BEEF-vdW run on Al3BiLa2O9 [P-3c1, trigonal] finished: cell volume (Z = 2) = 336.6 Å³
LDA run on InGaN2 [P-4m2] finished: cell volume = 52.54 Å³, number of atoms in the cell = 4, volume per atom = 13.13 Å³
r²SCAN run on Co12Fe2La2Zn3 [Cm, monoclinic] finished: cell volume = 524.8 Å³, number of atoms in the cell = 38
r²SCAN run on CuGe2SmZn [P4/nmm, tetragonal] finished: unit cell volume = 179.5 Å³, number of atoms in the cell = 10